Simulation summary

Li2HgSiO4 [Pnma], temperature: 300, mass of: Hg, mass: 112.4 / Boltzmann equation in r²SCAN, with Hg's mass set to 112.4 / share of κ_lat due to interband phonon tunnelling at 300 K (r2SCAN, Boltzmann equation, mass substitution on one element): 12 % / r2SCAN BTE 4ph share of heat-carrying phonon scattering at T = 300 K with mass substitution on one element: 12 % / mean free path above which phonons carry half of the heat at 300 K (Boltzmann transport equation, r²SCAN, altered mass for one element): 36.5 nm
Cu4TiTe4 [P-43m], temperature: 300, mass of: Te, mass: 79.0 / Boltzmann equation in r²SCAN, with Te's mass set to 79 / share of κ_lat due to interband phonon tunnelling at 300 K (r2SCAN, Boltzmann equation, mass substitution on one element): 2 % / r2SCAN BTE 4ph share of heat-carrying phonon scattering at T = 300 K with mass substitution on one element: 11 % / mean free path above which phonons carry half of the heat at 300 K (Boltzmann transport equation, r²SCAN, altered mass for one element): 146.3 nm / a-axis lattice thermal conductivity κ_lat at 300 K with mass substitution on one element (r2SCAN, phonon BTE): 5.10 W m-1 K-1 / b-direction κph at 300 K from the Peierls–Boltzmann equation at the r²SCAN level, with one element assigned a different atomic mass: 5.10 W m-1 K-1 / r²SCAN Boltzmann transport lattice thermal conductivity κ_lat along c at 300 K with an artificial mass for one element: 5.10 W m-1 K-1